La2Ni6GaSi (C2/m) was studied in r2SCAN, where its energy above hull equals 67 meV/atom, its cohesive energy equals 4.77 eV/atom, its states at Fermi level equals 0.66 per eV per atom, its unenhanced Sommerfeld coefficient equals 15.6 mJ/(mol K²) and its density equals 7.31 g/cm³.

Within r2SCAN, orthopyroxene zinc metasilicate (ZnSiO3) is found to have a vibrational entropy (50 K) of 5.5 J/(mol K), a vibrational entropy (100 K) of 21.5 J/(mol K), a vibrational entropy (200 K) of 55.5 J/(mol K), a vibrational entropy (298 K) of 85.0 J/(mol K), a vibrational entropy (600 K) of 153.5 J/(mol K) and a vibrational entropy (1000 K) of 212.0 J/(mol K). When ZnSiO3 (Pbca) is measured, the standard entropy is 90 J/(mol K) (orthorhombic).

Within r2SCAN, La3Al2Si2 (C2/m) is found to have an energy above hull of 62 meV/atom, a cohesive energy of 4.70 eV/atom, a states at Fermi level of 0.51 per eV per atom, an unenhanced Sommerfeld coefficient of 8.40 mJ/(mol K²) and a density of 4.96 g/cm³.

Within r2SCAN, TaRh6Sn (P4/mmm) is found to have an energy above hull of 0.0 meV/atom, a cohesive energy of 5.97 eV/atom, a states at Fermi level of 0.52 per eV per atom, an unenhanced Sommerfeld coefficient of 9.84 mJ/(mol K²), a density of 12.88 g/cm³ and a formation energy with spin-orbit coupling of -0.485 eV/atom.